Compound	Space group	Method	Largest persistent d-electron local moment in the paramagnet [Bohr magnetons]	Largest instantaneous d-shell moment m_inst [Bohr magnetons]
AuMnZrS4	Imma	PBEsol+DMFT	4.122	4.238